RbKTi₄W₁₀Bi₂ (space group No. 129) | r2SCAN+rVV10 | Wulff shape elongation: 1 | flatness of the equilibrium crystal shape: 14.00 | proportion of the equilibrium particle surface occupied by the dominant facet type: 88 % | weighted surface energy γ̄ (Wulff shape): 0.38 J/m² | sphericity of the Wulff shape: 0.37
Sr₅Al₂F₁₆ (space group No. 68) | r2SCAN+rVV10 | Wulff shape elongation: 1.01 | flatness of the equilibrium crystal shape: 1.13 | weighted surface energy γ̄ (Wulff shape): 0.76 J/m² | 5 nm particle formation energy: -4.085 eV/atom | sphericity of the Wulff shape: 0.936
Sr₃Ga₂As₄ (space group No. 15) | r2SCAN+rVV10 | Wulff shape elongation: 1.12 | flatness of the equilibrium crystal shape: 1.085 | proportion of the equilibrium particle surface occupied by the dominant facet type: 27 % | weighted surface energy γ̄ (Wulff shape): 0.69 J/m² | 5 nm particle formation energy: -0.910 eV/atom | sphericity of the Wulff shape: 0.92
SrPdIn (space group Pnma) | r2SCAN+rVV10 | Wulff shape elongation: 1.05 | flatness of the equilibrium crystal shape: 1.11 | proportion of the equilibrium particle surface occupied by the dominant facet type: 36 % | weighted surface energy γ̄ (Wulff shape): 0.89 J/m² | 5 nm particle formation energy: -0.540 eV/atom | sphericity of the Wulff shape: 0.94